DFT results

We ran DFT-r2SCAN on Zr3ScCd4 (I4mm) and found that its volume of the unit cell (16 atoms) is 351.8 Å³.

We ran SCAN on titanium tin carbide MAX phase (P63/mmc) and found that its volume of the unit cell (8 atoms) is 117.8 Å³ and its volume per atom is 14.73 Å³.

When HgZnSTe (Pmm2) is calculated with Stillinger-Weber (force field), the volume of the unit cell is 105.7 Å³, the number of atoms in the cell is 4 and the volume per atom is 26.44 Å³.

We ran DFT-r2SCAN on MgZnCdSSe2 (Cc) and found that its volume of the unit cell (24 atoms) is 591.3 Å³ and its volume per atom is 24.64 Å³.

When AgAu2InSn2 (P-4m2) is calculated with DFT-r2SCAN, the volume of the unit cell (6 atoms) is 139.9 Å³.

When Ti2Nb2CrN5 (R3m) is calculated with DFT-PBEsol, the volume of the unit cell (hexagonal axes) is 576.6 Å³, the number of atoms in the cell is 60 and the volume per atom is 9.610 Å³.

We ran r2SCAN+rVV10 on KCuFe2Se4 (P2) and found that its volume of the unit cell is 206.1 Å³ and its number of atoms in the cell is 8.

When Zr3SSeTe4 (P3m1) is calculated with r2SCAN+rVV10, the volume of the unit cell is 258.7 Å³ and the number of formula units Z is 1.

We ran PET-OMAD-S (machine-learned potential) on defect chalcopyrite cadmium gallium selenide and found that its volume of the unit cell (Z = 2) is 353.8 Å³.

We ran DFT-PBEsol on InGaN2 (P-4m2) and found that its volume of the unit cell is 53.25 Å³ and its number of formula units Z is 1.

When InGaTe3 (P63/mmc) is calculated with PET-OMat-S (machine-learned potential), the volume of the unit cell (Z = 2) is 332.2 Å³.

When Sr4SbPBr2 (P21/m) is calculated with PET-OMat-S (machine-learned potential), the volume of the unit cell is 568.3 Å³ and the number of atoms in the cell is 16.

When HfSiO4 (P-421m) is calculated with DFT-PBE, the volume of the unit cell is 123.4 Å³ and the number of formula units Z is 2.

When YScAg4 (Cmmm) is calculated with DFT-PBEsol, the volume of the unit cell (12 atoms) is 231.3 Å³.

We ran r2SCAN+rVV10 on VNi3P3 (Pnma) and found that its volume of the unit cell (28 atoms) is 336.6 Å³.

When BeMg3Se4 (I-42m) is calculated with DFT-PBEsol, the volume of the unit cell is 376.4 Å³ and the number of formula units Z is 2.